First-principles data

formula  space group  system  functional  remark  result
MnCo4S8  C2/m, #12  -  DFT (r2SCAN)  -  elastic stiffness C44 63.7 GPa; elastic stiffness C55 39.8 GPa; elastic stiffness C66 38.2 GPa; elastic stiffness C15 -1.7 GPa; elastic stiffness C25 -4.0 GPa; elastic stiffness C35 9.0 GPa
Ga2Ca2SrSi2  Immm, #71  -  DFT (r2SCAN)  -  resistivity–mean free path product along the worst axis 194 ×10⁻¹⁶ Ω m²
SrCaMoO5  P212121  -  DFT (r2SCAN)  -  crystal density 4.77 g/cm3; energy relative to competing phases 56 meV per atom; cohesive energy of the solid 5.79 eV atom⁻¹
Co3NiTe8  R-3m, #166  -  r²SCAN+rVV10  -  plasma frequency 3.64 eV; root mean square (RMS) electron velocity on the Fermi surface 5.56 ×10⁵ m/s; resistivity–mean free path product (ρλ) 22.3 ×10⁻¹⁶ Ω m²; ħω_p,min 2.06 eV; maximum plasma energy ħω_p 4.21 eV; product of resistivity and electron mean free path along the most favourable axis 16.8 ×10⁻¹⁶ Ω m²
AgCrOF4  P-1  -  r²SCAN+U  -  elastic stiffness C45 -13.4 GPa; elastic stiffness C46 2.7 GPa; elastic stiffness C56 -14.9 GPa
Os2BaP2  I4/mmm, #139  -  DFT (r2SCAN)  -  ⟨ε_2^inter⟩ (800–2500 nm) 12
LaSc2Ir9  R-3m  -  DFT (r2SCAN)  -  electric field gradient V_zz at La 12.0 ×10²¹ V/m²; La-site field-gradient asymmetry parameter 0.00; absolute value of eQV_zz/h at the lanthanum nucleus 60.0 MHz; frequency of the uppermost La NQR line 12.9 MHz; electric field gradient V_zz at Sc 1.18 ×10²¹ V/m²; Sc-site field-gradient asymmetry parameter 0.00
SnVTa  Imma, #74  -  DFT-PBEsol  -  polycrystalline longitudinal sound velocity 4.882 km/s; S-wave velocity of the polycrystalline material 2.533 km/s; θ_D from elastic constants 327.8 K
Ba3Li4Si2N6  C2/m, #12  -  DFT (r2SCAN)  -  electric field gradient V_zz at Li 0.31 ×10²¹ V/m²; Li-site field-gradient asymmetry parameter 0.07; absolute value of eQV_zz/h at the lithium nucleus 0.301 MHz; frequency of the uppermost Li NQR line 0.151 MHz; electric field gradient V_zz at Si 4.11 ×10²¹ V/m²; Si-site field-gradient asymmetry parameter 0.50
GeSi3  P-4m2, #115  +1.6% [100] uniaxial strain  DFT (r2SCAN)  -  c-axis lattice parameter 10.91 angstrom; crystal density 3.118 g/cm3; nearest-neighbor distance averaged over all atoms 2.376 angstrom; shortest center-to-vertex distance in the Si coordination polyhedron 2.362 angstrom; largest Si–ligand distance in the first coordination shell 2.409 angstrom; mean ε_trans -0.311 %
AlZnF5  Immm, #71  -  DFT (r2SCAN)  -  electron effective mass m* 0.58 mₑ
GaInS3  R3m, #160  -  r²SCAN+rVV10  -  barrier height for layer gliding 2.01 meV/Å^2
Ru6ScAs4  P-6m2, #187  -  DFT (r2SCAN)  -  average Bader volume of Sc 11.3 Å³; average Bader volume of Ru 15.7 Å³; average Bader volume of As 15.0 Å³
SnCl3Br  Pmn21  -  rVV10  -  cell volume per atom 31.6 Å^3/atom
ZrS2  C2/m, #12  -  DFT (r2SCAN)  -  density-of-states mass of conduction electrons 1.8 mₑ; effective density of states in the conduction band at room temperature 6.2e+19 cm⁻³; splitting between the lowest and second-lowest conduction bands 0.03 eV; m_h 0.90 mₑ; DOS effective mass m*_DOS (holes) 1.3 mₑ; 300 K effective density of valence-band states N_V 3.9e+19 cm⁻³
Pm-3m HfIr3(110)/P-62m CaP(10-10) junction  -  -  r²SCAN+rVV10  this method failed a lab check: work of separation  interface separation energy 3.37 J m⁻²
In3AlP2Sb2  P3m1  on the lattice of In3AlAs2Sb2  r²SCAN0  -  computed band gap E_g 0.70 eV
Cs2H2FCl3  Fmm2, #42  -1.2% [100] uniaxial strain  DFT-PBEsol  without LO-TO splitting  ω_max(Γ) 2602 cm⁻¹
TaFeTe3  P2_1/m, #11  -  hybrid DFT (HSE06)  -  computed band gap E_g 0.28 eV
InRh6Zr5  Immm, #71  -  DFT (r2SCAN)  -  cell volume per atom 17.5 Å^3/atom
Al3P2As  Imm2, #44  -  DFT (LDA)  -  lowest optical-branch frequency at the BZ center (negative for an imaginary mode) 106.9 cm⁻¹; average high-frequency dielectric constant 8.710; long-wavelength index of refraction (isotropic average) 2.951
TaZrSi  Pnma, #62  -  the bands' velocities (r²SCAN, with PBEsol's spin-orbit correction)  -  Drude plasma energy at the r2SCAN level, with any correction for the spin-orbit interaction 3.16 eV
WNb2Ta3  P2_1/m, #11  -  DFT (r2SCAN)  -  R(450 nm) 50 %; R(550 nm) 49 %; R(633 nm) 51 %; R(650 nm) 52 %
YAgTe2  P-421m  interstitial Y  r²SCAN+rVV10 with HSE06 band edges  further charges may be stable  zero-phonon transition energy for hole capture by the q = +2 defect 0.87 eV; reorganisation energy λ for hole capture by a centre of charge +2 0.24 eV; average phonon energy ⟨ħω⟩ for hole trapping at a defect of charge +2 17 meV; lower limit of the Huang-Rhys parameter for hole capture at q = +2 14.4; classical barrier ΔE_b for non-radiative hole capture in the +2 charge state 0.40 eV; luminescence peak if a centre of charge +2 captures a hole radiatively 0.62 eV